With MS-B86bl, we obtain for CsScSeTe (#160) a volume of the unit cell (hexagonal axes, Z = 3) of 406.2 Å³. Calculations on ZrTa3Si2C6 (#156) with DFT (r2SCAN) yield a volume of the unit cell (Z = 1) of 159.1 Å³. With HISS, we obtain for MgZr6Sn intermetallic (#187) a volume of the unit cell (Z = 1) of 179.3 Å³. With DFT (r2SCAN), we obtain for the rubidium silver mercury telluride RbAgHgTe2 (#12) a volume of the unit cell (20 atoms) of 716.1 Å³. With DFT (r2SCAN), we obtain for wurtzite aluminum phosphide (#186) a volume of the unit cell (4 atoms) of 81.97 Å³. Calculations on the barium iridium boride BaIr2B2 (#139) with DFT (PBEsol) yield a volume of the unit cell (Z = 2) of 173.3 Å³. With DFT (r2SCAN), we obtain for NaPtPS4 (#140) a volume of the unit cell (28 atoms) of 666.5 Å³ and a volume per atom of 23.80 Å³. Calculations on Ti5Co6Ni intermetallic (#71) with DFT (r2SCAN) yield a volume of the unit cell of 307.2 Å³, a number of formula units Z of 2 and a volume per atom of 12.80 Å³. With DFT (PBEsol), we obtain for AgBiSTe (#160) a volume of the unit cell (hexagonal axes) of 294.1 Å³ and a number of atoms in the cell of 12. Calculations on Ca3SbCl3 (Pm-3m) with r²SCAN+rVV10 yield a volume of the unit cell (Z = 1) of 207.2 Å³ and a volume per atom of 29.60 Å³. With hybrid DFT (HSE06), we obtain for α-cristobalite silica a volume of the unit cell (Z = 4) of 181.5 Å³ and a volume per atom of 15.12 Å³. Calculations on HfNiPd6 intermetallic (#123) with DFT (r2SCAN) yield a volume of the unit cell (Z = 1) of 120.3 Å³ and a volume per atom of 15.04 Å³. With MACE-MPA-0 (machine-learned potential), we obtain for AgCu4Sn intermetallic (#216) a volume of the unit cell of 356.3 Å³ and a number of atoms in the cell of 24. Calculations on ordered In0.75Ga0.25Te (#121) with PET-MAD-S 1.6 (machine-learned potential) yield a volume of the unit cell of 511.4 Å³, a number of atoms in the cell of 16 and a volume per atom of 31.96 Å³. With MACE-MPA-0 (machine-learned potential), we obtain for titanium monosilicide (#65) a volume of the unit cell (4 atoms) of 57.74 Å³ and a volume per atom of 14.43 Å³. With DFT (PBE), we obtain for cobalt disilicide (#64) a volume of the unit cell of 300.2 Å³ and a number of atoms in the cell of 24. Calculations on KNi4Te2Se2 (#139) with DFT (r2SCAN) yield a volume of the unit cell (Z = 2) of 372.8 Å³ and a volume per atom of 20.71 Å³. With DFT (PBEsol), we obtain for BaCu2Si (R-3m) a volume of the unit cell (hexagonal axes) of 247.1 Å³ and a number of formula units Z of 3. Calculations on In4AlP4Sb (Cm) with MACE-MPA-0 (machine-learned potential) yield a volume of the unit cell of 538.4 Å³ and a number of formula units Z of 2. With DFT (r2SCAN), we obtain for the magnesium manganese niobium oxide MgMn2NbO6 (#1) a volume of the unit cell of 109.2 Å³ and a number of atoms in the cell of 10. Calculations on the scandium tin telluride Sc2SnTe4 (#12) with r²SCANh yield a volume of the unit cell of 452.9 Å³, a number of atoms in the cell of 14 and a volume per atom of 32.35 Å³. Calculations on In2Ga2N3As (#25) with DFT (r2SCAN) yield a volume of the unit cell (8 atoms) of 127.0 Å³. Calculations on the potassium bismuth chloride K2BiCl5 (#62) with HSEsol yield a volume of the unit cell of 864.3 Å³ and a number of formula units Z of 4. With DFT (r2SCAN), we obtain for Tl2RuCl2F4 (#2) a volume of the unit cell of 199.6 Å³, a number of atoms in the cell of 9 and a volume per atom of 22.18 Å³.